* hexagonal molybdenum aluminum boride MoAlB4 (No. 191): PET-OMat-S (machine-learned potential) bulk modulus 243 GPa
* hexagonal hafnium osmium germanide HfOsGe (No. 189): r2SCAN bulk modulus 223 GPa